Simulation summary

When NdRbTe2 (No. 166) is calculated with r2SCAN+rVV10, the E_f is -1.67 eV atom⁻¹.

When Ruddlesden–Popper O7Sr3Ti2 (No. 139) is calculated with HSE06, with a core hole, the spread of O 1s binding energies across sites (HSE06) is 0.44 eV.